Computed values

Crystal	Functional	Remark	Inverse interface capacitance with relaxed ions [m²/F]	Added equivalent oxide thickness with relaxed ions [Å]
LaOF(001) [P4/nmm] deposited on Ag(100) [Fm-3m]	r²SCAN+rVV10	an idealized interface; this method failed its lab check	0.7	0.3
BN(0001) [P63/mmc] deposited on Au(111) [Fm-3m]	r²SCAN+rVV10	an idealized interface; this method failed its lab check	1.7	0.6
AlGaN2(010) [Pmc21] deposited on HfN(100) [Fm-3m]	r²SCAN+rVV10	an idealized interface; this method failed its lab check	-0.7	-0.3
C(100) [Fd-3m] deposited on Ru(10-11) [P63/mmc]	r²SCAN+rVV10	carriers leaked into the film; an idealized interface; this method failed its lab check	-2.6	-0.9
ZrO2(110) [Pca21] deposited on Pd(111) [Fm-3m]	r²SCAN+rVV10	an idealized interface; this method failed its lab check	0.7	0.2